First-principles data

Fe5Ir3 (Cmmm)
functional: PBEsol
mean spin polarization of the phonon-limited electrical conductivity: 47 %
highest spin polarisation of the phonon-limited conductivity along any direction: 54 %
magnitude of the mean phonon-limited current spin polarization: 47 %
smallest principal value of the phonon-limited resistivity tensor at room temperature: 24.26 μΩ cm